Calculations on BiScO3 (space group R3m) with r2SCAN (remark: signs depend on the cell's orientation) yield a lattice contribution to the linear electro-optic coefficient r$_{33}$ of 5.93 pm/V, a lattice contribution to the linear electro-optic coefficient r$_{51}$ of 3.49 pm/V, a lattice contribution to the linear electro-optic coefficient r$_{13}$ of 2.84 pm/V and a lattice contribution to the linear electro-optic coefficient r$_{22}$ of 1.23 pm/V.
Calculations on BaAg2SiSe2S2 (space group C2) with r2SCAN and r2SCAN+rVV10 (remark: signs depend on the cell's orientation) yield a lattice contribution to the linear electro-optic coefficient r$_{43}$ of -4.28 pm/V, a lattice contribution to the linear electro-optic coefficient r$_{12}$ of 1.10 pm/V, a lattice contribution to the linear electro-optic coefficient r$_{61}$ of 0.88 pm/V, a lattice contribution to the linear electro-optic coefficient r$_{32}$ of -1.18 pm/V, a lattice contribution to the linear electro-optic coefficient r$_{41}$ of -1.37 pm/V and a lattice contribution to the linear electro-optic coefficient r$_{63}$ of -0.99 pm/V.